Calculated properties

## Ta3MoNi2 (#42)
r2SCAN meta-GGA results
conventional cell volume: 361.4 Å³
number of atoms in the cell: 24
volume per atom: 15.06 Å³

## Hf3ZrO8 (P-4m2)
DFT (PBE) results
conventional cell volume: 136.3 Å³
number of formula units Z: 1

## ReW3O12 (#229)
DFT (PBEsol) results
conventional cell volume (32 atoms): 438.3 Å³

## Sr6Co4O13 (#12)
r2SCAN+U results
conventional cell volume (46 atoms): 600.3 Å³

## Li3NbO4 (Imm2)
DFT (PBEsol) results
conventional cell volume: 300.4 Å³
number of formula units Z: 2

## LiGaS2 (#115)
vdW-DF3-opt2 results
conventional cell volume: 78.64 Å³
number of formula units Z: 1

## Ti5Ta (#189)
EAM (force field) results
conventional cell volume (Z = 1): 106.6 Å³

## WSTe (#38)
r2SCAN+D3(BJ) results
conventional cell volume (12 atoms): 256.3 Å³

## InGaTe2 (#156)
r2SCAN+D3(BJ) results
conventional cell volume: 264.7 Å³
number of formula units Z: 2

## ZrCuGe (#129)
SevenNet-l3i5 (machine-learned potential) results
conventional cell volume (6 atoms): 99.67 Å³
volume per atom: 16.61 Å³

## Sc2AlNbO7 (#8)
optPBE-vdW results
conventional cell volume: 294.7 Å³
number of formula units Z: 2

## W4Ni3 (#191)
BEEF-vdW results
conventional cell volume (Z = 1): 96.72 Å³

## AlB2-type ErSi2
PET-OMat (a learned potential that was trained on PBE), at its own relaxed structure and not DFT's results
conventional cell volume (3 atoms): 56.22 Å³

## Ga2AlN3 (#9)
DFT (PBE) results
conventional cell volume (24 atoms): 273.2 Å³

## CaRhSn3 (I4mm)
PET-OMAD-S (machine-learned potential) results
conventional cell volume: 243.9 Å³
number of formula units Z: 2

## TaRhNi2 (#123)
DFT-LDA results
conventional cell volume: 49.67 Å³
number of formula units Z: 1